When Mn$_4$TiTaB$_2$ in Amm2, No. 38 is calculated with DFT-PBEsol, the unit cell volume is 168.3 Å³ and the number of atoms in the cell is 16.
We ran DFT-r2SCAN on Mg$_5$S$_2$SeTe$_2$ in Cm, No. 8 and found that its volume of the conventional unit cell is 547.4 Å³, its number of atoms in the cell is 20 and its volume per atom is 27.37 Å³.
We ran DFT-r2SCAN on ZnIrCoTa in F-43m, No. 216 and found that its volume of the unit cell is 225.6 Å³ and its number of atoms in the cell is 16.
When CsNS in Amm2 is calculated with r2SCAN+D4, the unit-cell volume (6 atoms) is 153.6 Å³ and the volume per atom is 25.60 Å³.
We ran DFT-PBEsol on ZnRh$_2$Ba$_2$ in Immm, No. 71 and found that its unit cell volume is 234.2 Å³ and its number of atoms in the cell is 10.
We ran SevenNet-0 (machine-learned potential) on ThGe$_2$ in I4$_1$/amd, No. 141 and found that its unit cell volume is 278.8 Å³, its number of formula units Z is 4 and its volume per atom is 23.23 Å³.
We ran MACE-MPA-0+D3(BJ) (machine-learned potential) on Cd$_8$S$_4$Se$_3$Te in Pm, No. 6 and found that its unit cell volume is 443.7 Å³, its number of atoms in the cell is 16 and its volume per atom is 27.73 Å³.
We ran DFT-PBE on ZnTiCSe in R3m and found that its unit cell volume (hexagonal axes, Z = 3) is 216.7 Å³.
We ran r2SCAN+U on NiMgBaF$_7$ in P2$_1$/c, No. 14 and found that its unit cell volume is 503.6 Å³ and its number of formula units Z is 4.
When K$_2$CuSe$_2$O$_8$ in P-1, No. 2 is calculated with DFT-r2SCAN, the cell volume (13 atoms) is 232.6 Å³.
We ran MACE-MPA-0 (machine-learned potential) on NiZr$_2$ in I4/mcm, No. 140 and found that its volume of the conventional unit cell (Z = 4) is 224.4 Å³ and its volume per atom is 18.70 Å³.
We ran DFT-PBEsol on CuInO in Cmme, No. 67 (remark: doubtful) and found that its unit cell volume is 204.3 Å³, its number of formula units Z is 4 and its volume per atom is 17.02 Å³.
We ran DFT-r2SCAN on GaCo$_8$Mn$_8$Ti$_{15}$ in I4mm, No. 107 and found that its volume of the unit cell (Z = 2) is 830.1 Å³ and its volume per atom is 12.97 Å³.
We ran DFT-r2SCAN on MgTi$_2$O$_{10}$P$_2$ in P2$_1$/c, No. 14 and found that its unit cell volume (30 atoms) is 347.4 Å³.
We ran DFT-r2SCAN on EuCaAs in R3m, No. 160 and found that its volume of the conventional unit cell (hexagonal axes) is 324.1 Å³, its number of formula units Z is 3 and its volume per atom is 36.01 Å³.
When UB$_4$ in P4/mbm, No. 127 is calculated with r2SCAN0, the cell volume (Z = 4) is 205.6 Å³.
We ran rev-vdW-DF2 on Cu$_2$TiSi in P4/mmm, No. 123 and found that its unit-cell volume is 53.11 Å³ and its number of formula units Z is 1.
When Li4InGe in P-6m2 is calculated with PET-MAD-S 1.6 (machine-learned potential), the unit cell volume (6 atoms) is 102.2 Å³ and the volume per atom is 17.04 Å³.
When Ni$_3$Nb$_4$ in P6/mmm, No. 191 is calculated with DFT-HSE06, the volume of the unit cell is 101.2 Å³ and the number of atoms in the cell is 7.
When ordered Sn$_{0.25}$Si$_{0.25}$Ge$_{0.5}$ in R3m, No. 160 is calculated with DFT-PBE, the cell volume V (hexagonal axes) is 310.0 Å³, the number of atoms in the cell is 12 and the volume per atom is 25.83 Å³.
When Zn$_8$Ca$_7$SrO$_{16}$ in Cm, No. 8 is calculated with r2SCANh, the unit-cell volume is 771.2 Å³ and the number of formula units Z is 2.
When cubic HgTe in F-43m, No. 216 is calculated with Stillinger-Weber (force field), the unit-cell volume (Z = 4) is 269.6 Å³.
We ran DFT (LDA) on ZnTe in P6$_3$mc, No. 186 and found that its unit cell volume (Z = 8) is 426.1 Å³ and its volume per atom is 26.63 Å³.
When Zr3Ti2VNi2 in C2 is calculated with DFT-r2SCAN, the cell volume V (16 atoms) is 267.8 Å³.
We ran r2SCAN-L on AlAu in P2$_1$3, No. 198 and found that its unit cell volume is 134.7 Å³ and its number of atoms in the cell is 8.
When TiGeO$_4$ in I-4m2, No. 119 is calculated with DFT-PBEsol, the unit-cell volume (12 atoms) is 132.7 Å³.
When ZnSrPF in P4/nmm, No. 129 is calculated with r2SCAN+rVV10, the conventional cell volume is 143.0 Å³, the number of formula units Z is 2 and the volume per atom is 17.88 Å³.
We ran TPSS on TlY$_2$CsSe$_4$ in P-6m2, No. 187 and found that its cell volume (8 atoms) is 247.1 Å³ and its volume per atom is 30.88 Å³.
We ran PET-MAD-S 1.6 (machine-learned potential) on PbPt$_6$Ta in Amm2, No. 38 and found that its unit cell volume is 796.4 Å³ and its number of formula units Z is 6.
When monoclinic CuF$_2$ is calculated with DFT-r2SCAN, the volume of the unit cell (Z = 2) is 68.88 Å³.
When AgGaP2S6 in P-31c is calculated with r2SCAN+rVV10, the cell volume is 409.4 Å³ and the number of formula units Z is 2.
When PtHfSi in F-43m, No. 216 is calculated with PET-MAD-S 1.6 (machine-learned potential), the cell volume V is 223.0 Å³ and the number of atoms in the cell is 12.